Simulation summary

Formula	Symmetry	Theory	Result
RbLiNpCl₆	P-31c	r2SCAN+rVV10	energy above the convex hull 18 meV per atom; cohesive energy per atom 3.93 eV atom⁻¹; crystallographic density Dx 3.24 g/cc; formation energy with SOC -2.232 eV atom⁻¹
BaBiSbO₆	P-31c	r2SCAN	energy above the convex hull 3 meV per atom; cohesive energy per atom 4.44 eV atom⁻¹; crystallographic density Dx 6.25 g/cc; formation energy with SOC -1.728 eV atom⁻¹
CsIn₂NpBr₆	R3	r2SCAN+rVV10	energy above the convex hull 80 meV per atom; cohesive energy per atom 3.42 eV atom⁻¹; crystallographic density Dx 4.63 g/cc; formation energy with SOC -1.399 eV atom⁻¹
BaScBS4	P21/m	r2SCAN	energy above the convex hull 73 meV per atom; cohesive energy per atom 5.10 eV atom⁻¹; crystallographic density Dx 3.61 g/cc
CsRb₂YBr₆	P2₁/c	r2SCAN+rVV10	energy above the convex hull 38 meV per atom; cohesive energy per atom 3.65 eV atom⁻¹; crystallographic density Dx 3.69 g/cc
LaTiVO₆	P3	r2SCAN	energy above the convex hull 94 meV per atom; cohesive energy per atom 6.58 eV atom⁻¹; crystallographic density Dx 4.79 g/cc
CuZnPu₂O₈	Cmmm	r2SCAN	energy above the convex hull 70 meV per atom; cohesive energy per atom 5.01 eV atom⁻¹; crystallographic density Dx 8.50 g/cc; formation energy with SOC -2.204 eV atom⁻¹
K₂OsO₂(OH)₄	I4/mmm	r2SCAN	energy above the convex hull 250 meV per atom; cohesive energy per atom 3.87 eV atom⁻¹; crystallographic density Dx 4.41 g/cc; formation energy with SOC -1.094 eV atom⁻¹
(N₂H₆)(BF₄)₂	P-1	r2SCAN+rVV10	energy above the convex hull 51 meV per atom; cohesive energy per atom 4.34 eV atom⁻¹; crystallographic density Dx 2.27 g/cc
Li₃Cr₃SiO₈	R-3m	r2SCAN+U	energy above the convex hull 31 meV per atom; crystallographic density Dx 4.06 g/cc
AgBiSnS₃	P2₁/m	r2SCAN+rVV10	energy above the convex hull 111 meV per atom; cohesive energy per atom 3.36 eV atom⁻¹; crystallographic density Dx 6.06 g/cc; formation energy with SOC -0.240 eV atom⁻¹
LuBi₂O₄I	P4/mmm	r2SCAN	energy above the convex hull 0.0 meV per atom; cohesive energy per atom 4.75 eV atom⁻¹; crystallographic density Dx 8.95 g/cc; formation energy with SOC -1.947 eV atom⁻¹
CsPu₂Br₅	Immm	r2SCAN+rVV10	energy above the convex hull 0.0 meV per atom; cohesive energy per atom 3.84 eV atom⁻¹; crystallographic density Dx 6.31 g/cc; formation energy with SOC -1.806 eV atom⁻¹
C₁₀H₁₂Br₂O₄	P2₁/c	r2SCAN+rVV10	energy above the convex hull 244 meV per atom; cohesive energy per atom 4.58 eV atom⁻¹; crystallographic density Dx 2.04 g/cc
C22H20N2O3	P1	r2SCAN+rVV10	energy above the convex hull 289 meV per atom; cohesive energy per atom 5.02 eV atom⁻¹; crystallographic density Dx 1.37 g/cc
PaBr2Cl	Imm2	r2SCAN+rVV10	energy above the convex hull 47 meV per atom; cohesive energy per atom 4.56 eV atom⁻¹; crystallographic density Dx 5.89 g/cc; formation energy with SOC -1.751 eV atom⁻¹